ZrTiSi2 in P-6m2 was studied in GGA-PBE, where its unit cell volume equals 71.88 Å³, its number of formula units Z equals 1 and its volume per atom equals 17.97 Å³.
Within GGA-PBEsol, rocksalt ZrN is found to have a unit cell volume of 94.32 Å³, a number of formula units Z of 4 and a volume per atom of 11.79 Å³.
Within HSE06, monoclinic AlGaLa in C2/m is found to have a unit cell volume of 280.6 Å³, a number of atoms in the cell of 12 and a volume per atom of 23.39 Å³.
Within Stillinger-Weber (force field), monoclinic Cd4SSeTe2 in Pm is found to have a unit cell volume of 239.1 Å³ and a number of atoms in the cell of 8.
Mo3Al2GeSi3 in I4mm was studied in r²SCAN+rVV10, where its unit cell volume (18 atoms) equals 254.9 Å³.
Within r²SCAN+rVV10, BaCaMgSb2 in Cmc21 is found to have a unit cell volume of 661.0 Å³ and a number of formula units Z of 4.
Within r²SCAN+rVV10, orthorhombic BiRbCl4 in Cmc21 is found to have a unit cell volume (24 atoms) of 781.7 Å³ and a volume per atom of 32.57 Å³.
tetragonal ZrAl2SrO6 in I-42m was studied in LDA, where its unit cell volume (20 atoms) equals 196.8 Å³.